Simulation summary

Within r2SCAN, Y$_2$Pd$_5$Ge$_2$ (P4/mmm) is found to have a real permittivity ε′ at 633 nm of -10 and a dielectric loss factor ε″ at 633 nm wavelength of 25.
Within r2SCAN, ZnAlON (Pmc21) is found to have a conduction band edge slope dE_c/dT at 300 K with fixed lattice parameters of -0.19 meV/K, a zero-point renormalization of the conduction band minimum at fixed lattice parameters of -120 meV and a CB edge energy shift ΔE$_c$ at 300 K excluding lattice expansion of -150 meV.